DFT results

K<sub>9</sub>Fe<sub>2</sub>O<sub>7</sub> [No. 198] by r2SCAN+U → net magnetic moment μ 0.50 μ_B/atom
Fe<sub>3</sub>Pd<sub>2</sub>Pt [No. 123] by DFT (r2SCAN) → net magnetic moment μ 1.75 μ_B/atom
Yb<sub>6</sub>Ni<sub>16</sub>Si<sub>7</sub> [No. 225] by DFT (r2SCAN) (remark: the magnetic order is undecided) → net magnetic moment μ 0.00 μ_B/atom
AgAu2F8 [P21/c] by DFT (r2SCAN) → net magnetic moment μ 0.09 μ_B/atom
Ti<sub>3</sub>Cu<sub>2</sub>In<sub>3</sub> [No. 189], (0001) in-plane biaxial strain of +0.8% by DFT (r2SCAN) → net magnetic moment μ 0.12 μ_B/atom
Rh<sub>5</sub>CoAl<sub>4</sub> [No. 123] by hybrid DFT (HSE06) → net magnetic moment μ 0.30 μ_B/atom
Td-WTe<sub>2</sub> by hybrid DFT (HSE06) → net magnetic moment μ 0.00 μ_B/atom
Ca<sub>2</sub>CoScO<sub>6</sub> [No. 14] by r2SCAN+U → net magnetic moment μ 0.00 μ_B/atom
PdCrBr<sub>6</sub> [No. 12] by r2SCAN+U+rVV10 → net magnetic moment μ 0.00 μ_B/atom
CrTi<sub>15</sub>N<sub>16</sub> [No. 229] by DFT (r2SCAN) → net magnetic moment μ 0.00 μ_B/atom
Rb<sub>3</sub>MnBr<sub>5</sub> [No. 140] by r2SCAN+U+rVV10 → net magnetic moment μ 0.00 μ_B/atom
Er<sub>9</sub>Fe<sub>10</sub>Ge<sub>10</sub> [No. 71] by DFT (r2SCAN) (remark: 4f moments left out) → net magnetic moment μ 0.00 μ_B/atom
Ba<sub>4</sub>Ir<sub>6</sub>O<sub>19</sub> [No. 197] by DFT (r2SCAN) → net magnetic moment μ 0.00 μ_B/atom
Ca<sub>2</sub>Co<sub>2</sub>O<sub>5</sub> [No. 123] by DFT-PBEsol (remark: not the ground state; doubtful) → net magnetic moment μ 0.33 μ_B/atom
KFeS<sub>2</sub> [No. 61] by DFT (r2SCAN) → net magnetic moment μ 0.00 μ_B/atom
NH<sub>4</sub>Fe(HAsO<sub>4</sub>)<sub>2</sub> [No. 2] by r2SCAN+U → net magnetic moment μ 0.00 μ_B/atom
ScCuCd<sub>2</sub> [No. 139] by DFT (r2SCAN) → net magnetic moment μ 0.00 μ_B/atom
Sr3GeO5 [P4/ncc] by r2SCAN0 → net magnetic moment μ 0.00 μ_B/atom
Ca<sub>2</sub>CePaP<sub>4</sub> [No. 10] by DFT (r2SCAN) → net magnetic moment μ 0.12 μ_B/atom
Cu<sub>2</sub>Ta<sub>2</sub>Se<sub>5</sub> [No. 164] by r2SCAN+rVV10 → net magnetic moment μ 0.00 μ_B/atom
Mn<sub>3</sub>Pd<sub>4</sub>Cu [No. 69] by DFT (r2SCAN) → net magnetic moment μ 0.00 μ_B/atom
NiNpMoO<sub>6</sub> [No. 163] by r2SCAN+U → net magnetic moment μ 0.11 μ_B/atom
MgMo<sub>2</sub>O<sub>4</sub> [No. 227] by hybrid DFT (HSE06) → net magnetic moment μ 0.00 μ_B/atom
V<sub>2</sub>Zr<sub>2</sub>Se<sub>7</sub>Te [No. 6], in the Hf<sub>2</sub>Zr<sub>2</sub>Se<sub>7</sub>Te lattice by rev-vdW-DF2 → net magnetic moment μ 0.19 μ_B/atom
NbP<sub>2</sub>Se<sub>7</sub> [No. 12] by r2SCAN+rVV10 → net magnetic moment μ 0.00 μ_B/atom
NaNbO3 [R3c] by DFT (r2SCAN) → net magnetic moment μ 0.00 μ_B/atom
Zr3TaFe4 [P4/mmm] by DFT (r2SCAN) → net magnetic moment μ 0.00 μ_B/atom
CrRuF<sub>6</sub> [No. 148] by r2SCAN+U → net magnetic moment μ 0.25 μ_B/atom
AgZn<sub>2</sub>InTe<sub>4</sub> [No. 121] by r2SCAN+rVV10 → net magnetic moment μ 0.00 μ_B/atom
SrV<sub>2</sub>O<sub>4</sub> [No. 63] by DFT-PBEsol → net magnetic moment μ 0.53 μ_B/atom
BaBi₂US₆ [R3̄, rhombohedral] by r2SCAN+rVV10 → net magnetic moment μ 0.20 μ_B/atom
Sc<sub>3</sub>Se<sub>3</sub>S [No. 214] by r2SCAN+rVV10 → net magnetic moment μ 0.00 μ_B/atom